Calculated properties

Formula & Symmetry & System & Theory & Result \\
\hline
orthorhombic CaTi$_{2}$O$_{5}$ & Pbam & $\mathrm{H_{i}}$ & r²SCAN with HSE06 band edges & emission FWHM at 300 K for hole capture in charge state 0 0.57 eV \\
orthorhombic Cd$_{4}$Te$_{3}$S & Pmn2$_{1}$ & $\mathrm{F_{Te}}$, site at 0 0.16 0.62, multiplicity 2, Wyckoff letter a & r²SCAN+rVV10 with HSE06 band edges & emission FWHM at 300 K for hole capture in charge state -1 0.36 eV \\
BaPdTeO6 & P312 & interstitial O & r²SCAN with HSE06 band edges & photoluminescence linewidth at 300 K for recombination of a conduction-band electron with the defect in charge state +1 0.61 eV \\
hexagonal KNbS$_{2}$ & P6$_{3}$/mmc & $\mathrm{Cl_{S}}$ & r²SCAN with HSE06 band edges & emission FWHM at 300 K for hole capture in charge state 0 0.28 eV \\